Computed values

- Ti3Co2Au3 (P-62m), Cd dopant on an Au site (CdAu), substitution level 1/9: MACE-MPA-0 (machine-learned potential) substitution energy 0.55 eV